Calculated properties

1. rhombohedral LiIrAs$_{2}$O$_{6}$ (R3, no. 146): PBEsol shear modulus (VRH average) 35.00 GPa, VRH-averaged elastic modulus E 79.98 GPa, elastic stiffness coefficient c$_{11}$ 192.2 GPa, elastic stiffness coefficient c$_{12}$ 56.03 GPa, elastic stiffness coefficient c$_{13}$ 1.16 GPa, elastic stiffness coefficient c$_{33}$ 19.08 GPa
2. monoclinic K$_{2}$CoO$_{2}$ (P2$_{1}$/c, no. 14): r2SCAN+U average partial charge on potassium by Bader partitioning 0.81 e, average partial charge on cobalt by Bader partitioning 1.01 e, average partial charge on oxygen by Bader partitioning -1.32 e